DFT results

orthorhombic NbVNi (space group No. 74)
functional: r2SCAN
energy above hull: 44 meV/atom
cohesive energy: 5.40 eV/atom
states at Fermi level: 1.10 per eV per atom
unenhanced Sommerfeld coefficient: 7.80 mJ/(mol K²)
density: 8.07 g/cm³

rhombohedral Ca₄Ag₂Au (space group No. 166)
functional: r2SCAN
energy above hull: 84 meV/atom
cohesive energy: 2.87 eV/atom
states at Fermi level: 0.92 per eV per atom
unenhanced Sommerfeld coefficient: 15.19 mJ/(mol K²)
density: 4.89 g/cm³
formation energy with spin-orbit coupling: -0.379 eV/atom

tetragonal Ca₂Pd₄InSn₃ (space group No. 115)
functional: r2SCAN
energy above hull: 21 meV/atom
cohesive energy: 3.98 eV/atom
states at Fermi level: 0.50 per eV per atom
unenhanced Sommerfeld coefficient: 11.8 mJ/(mol K²)
density: 7.30 g/cm³
formation energy with spin-orbit coupling: -0.697 eV/atom

tetragonal FePd₅As (space group No. 123)
functional: r2SCAN
energy above hull: 0.0 meV/atom
cohesive energy: 4.31 eV/atom
states at Fermi level: 0.26 per eV per atom
unenhanced Sommerfeld coefficient: 4.27 mJ/(mol K²)
density: 10.27 g/cm³